When WPt in No. 51 is calculated with r2SCAN, the conventional cell volume (Z = 2) is 61.00 Å³.
We ran PBEsol on SrAs<sub>2</sub>O<sub>6</sub> in No. 162 and found that its unit cell volume (9 atoms) is 113.1 Å³.
We ran LDA on V3Zn in Cmmm and found that its cell volume V is 101.2 Å³, its number of formula units Z is 2 and its volume per atom is 12.65 Å³.
When Mn<sub>2</sub>PtAl<sub>3</sub> in No. 123 is calculated with PET-OMat-S (machine-learned potential), the cell volume (Z = 1) is 79.36 Å³.
When RuNi<sub>7</sub>Si<sub>4</sub> in No. 12 is calculated with PBEsol, the volume of the unit cell (Z = 2) is 262.8 Å³.
We ran MS2 on NaYbS<sub>2</sub> in No. 166 and found that its volume of the conventional unit cell (hexagonal axes) is 261.5 Å³ and its number of atoms in the cell is 12.
When LiVSe<sub>3</sub> in No. 8 is calculated with r2SCAN, the conventional cell volume (10 atoms) is 257.9 Å³ and the volume per atom is 25.79 Å³.
We ran r2SCAN on NaPuAs<sub>2</sub>O<sub>7</sub> in No. 1 and found that its unit cell volume (11 atoms) is 170.1 Å³.
When CoOsIr<sub>2</sub> in No. 164 is calculated with PBEsol, the cell volume (Z = 2) is 106.1 Å³.
We ran PBEsol on ordered Hf<sub>0.5</sub>Zr<sub>0.5</sub>SiO<sub>4</sub> in No. 21 and found that its unit cell volume (24 atoms) is 271.5 Å³.
We ran PW91 on TiW in No. 221 and found that its volume of the conventional unit cell (2 atoms) is 32.11 Å³.
When Ag<sub>3</sub>GeO<sub>4</sub> in No. 218 is calculated with r2SCAN, the cell volume (Z = 2) is 219.0 Å³.
When MnTiF<sub>6</sub> in No. 225 is calculated with r2SCAN, the volume of the unit cell is 497.2 Å³ and the number of formula units Z is 4.
When RbAuI<sub>3</sub> in No. 12 is calculated with LAK, the unit cell volume is 880.0 Å³ and the number of formula units Z is 4.
When Cd5Pb3S2Se2Te4 in Fmmm is calculated with PBEsol, the unit cell volume (64 atoms) is 1702 Å³.
When VCr<sub>2</sub>SiB<sub>4</sub> in No. 47 is calculated with PBE, the cell volume (8 atoms) is 68.08 Å³.
We ran rVV10 on GeTe in P3m1 and found that its cell volume is 64.29 Å³ and its number of formula units Z is 1.
When Ba<sub>2</sub>H<sub>2</sub>Br<sub>3</sub>Cl in No. 6 is calculated with PET-OMat-S (machine-learned potential), the unit cell volume (Z = 1) is 232.3 Å³.
We ran PW91 on MnCu2In in Fm-3m and found that its volume of the unit cell (Z = 4) is 238.7 Å³.
We ran r2SCAN on Zr<sub>2</sub>CoIr<sub>3</sub>In<sub>2</sub> in No. 21 and found that its unit cell volume (Z = 2) is 267.0 Å³ and its volume per atom is 16.69 Å³.
We ran r2SCAN+rVV10 on CsHgMnCl<sub>5</sub> in No. 74 and found that its unit cell volume (Z = 4) is 885.4 Å³ and its volume per atom is 27.67 Å³.
When Al<sub>3</sub>Pt in No. 221 is calculated with MACE-MPA-0 (machine-learned potential), the volume of the unit cell (4 atoms) is 59.01 Å³.
We ran PET-MAD-S 1.6 (machine-learned potential) on Cs<sub>2</sub>WCl<sub>4</sub>I<sub>2</sub> in No. 139 and found that its volume of the conventional unit cell is 614.9 Å³, its number of atoms in the cell is 18 and its volume per atom is 34.16 Å³.
We ran PBEsol on MgCu<sub>4</sub>Sn in No. 216 and found that its unit cell volume (24 atoms) is 337.8 Å³.